Calculations on thiospinel Co₂NiS₄ with r2SCAN yield a cell volume V of 804.2 Å³ and a number of atoms in the cell of 56.
With r2SCAN+D3(BJ), we obtain for cubic perovskite SrCsF₃ a cell volume V of 107.3 Å³, a number of formula units Z of 1 and a volume per atom of 21.47 Å³.
Calculations on intermetallic Pd₈Sn₃ (C2/m) with HSE06 yield a cell volume V of 356.2 Å³, a number of atoms in the cell of 22 and a volume per atom of 16.19 Å³.
Calculations on sodium holmium fluoride (Na₉Ho₈F₃₃) (P1) with r2SCAN yield a cell volume V (50 atoms) of 662.0 Å³.
Calculations on indium gallium aluminum phosphide (In₃GaAl₂P₆) (Pmm2) with r2SCAN yield a cell volume V of 274.8 Å³ and a number of formula units Z of 1.
With revPBE, we obtain for diamond-cubic Ge (Fd-3m) a cell volume V of 195.2 Å³ and a number of atoms in the cell of 8.
Calculations on hafnium zirconium cobalt phosphide (HfZrCoP) (P2₁/m) with PBE yield a cell volume V (Z = 2) of 131.4 Å³.
With HSEsol, we obtain for MgZnGeSeBrCl3 (P3m1) a cell volume V (8 atoms) of 201.1 Å³.
Calculations on strontium lutetium scandium oxide (SrLuScO₄) (Cmcm) with r2SCAN yield a cell volume V (28 atoms) of 384.7 Å³.
Calculations on C₅H₄F₂OS₂ (C2/c) with r2SCAN+D3(BJ) yield a cell volume V (56 atoms) of 715.2 Å³.
With PBEsol, we obtain for intermetallic EuAg₂Zn₂ (I4/mmm) a cell volume V of 197.7 Å³ and a number of formula units Z of 2.
Calculations on AlB3As4 (R3m) with PBEsol yield a cell volume V (hexagonal axes) of 377.0 Å³ and a number of atoms in the cell of 24.